crystal  space group  case  functional  median mean free path of heat carriers [nm]  v_median of heat-carrying phonons [km s⁻¹]  median lifetime of heat-carrying phonons [ps]
double perovskite Sr2ZnUO6  -  at 300 kelvin  r2SCAN  10  2.7  4.0
Ge4 Hf5  #62  at 600 kelvin  r2SCAN  27  2.5  9.5
K1 Se2 Sm1  #166  at 300 kelvin  r2SCAN+rVV10  21  1.8  12
Cr3 In1 S8 Zn2  #166  at 300 kelvin  r2SCAN  190  3.1  57
Al2 S3  #9  at 300 kelvin  r2SCAN  87  3.1  26
Au1 Cr1 F6  #148  at 300 kelvin  r2SCAN+U  47  3.1  15
γ-Si3N4  #227  at 600 kelvin  r2SCAN  60  8.1  5.8
low-temperature monoclinic BaBiO3  P21/c  at 300 K  r2SCAN  1.3  1.8  1.2
Au1 Te2 Y1  #160  at 300 kelvin  r2SCAN+rVV10  45  1.4  22
half-Heusler ZrIrAs  #216  at 300 kelvin  r2SCAN  53  2.4  17
Cu1 P2  #14  at 300 kelvin  r2SCAN  60  3.4  16
Lu2 Mn1 Ni1 O6  #14  at 600 kelvin  r2SCAN+U  26  2.8  8.1
Al1 O6 Sc1 W1  #163  at 600 kelvin  r2SCAN  16  3.2  3.6
Ga1 S1  #166  at 600 kelvin  r2SCAN+rVV10  44  2.5  14
KGdTe4  P4/nbm  at 300 K  r2SCAN+rVV10  19  1.7  10
Co1 F6 Mg1 Sr1  #163  at 300 kelvin  r2SCAN+U  21  2.7  6.9
SrVO2(PO4)  P21/c  at 600 K  r2SCAN  6.8  2.6  2.4
ZrTiO4  P2/c  at 600 K  r2SCAN  5.0  3.7  1.3
Al1 Lu3 O6  #36  at 600 kelvin  r2SCAN  20  2.7  6.7
W2SeS3  Pm  at 600 K  r2SCAN+rVV10  100  3.0  26
TaRuSb  F-43m  at 300 K  r2SCAN  55  2.5  20
MAX-phase Nb2GaC  -  at 600 kelvin  r2SCAN  15  3.0  5.5
Ca1 O6 Sr5  #12  at 600 kelvin  r2SCAN  26  3.3  7.1
monoclinic GeAs  #12  at 600 kelvin  r2SCAN+rVV10  43  2.1  19
Ga2 Te4 Zn1  #121  at 600 kelvin  r2SCAN+rVV10  35  1.7  18
Ca2 Se6 Tl3 U1  #12  at 300 kelvin  r2SCAN+rVV10  32  1.5  16
ReGaSi  P4/nmm  at 600 K  r2SCAN  14  2.8  5.0
Ba2FeO4  P21/c  at 300 K  r2SCAN+U  11  2.0  4.4
O9 Rb2 Si4  #176  at 300 kelvin  r2SCAN  16  3.1  8.0
Li3Ga(BO3)2  P-1  at 300 K  r2SCAN  42  3.3  8.6
Cu3 Nb1 S2 Te2  #35  at 300 kelvin  r2SCAN  77  1.9  40
C6 F1 Li3 N6 O6 Sr2  #176  at 300 kelvin  r2SCAN  14  2.6  4.0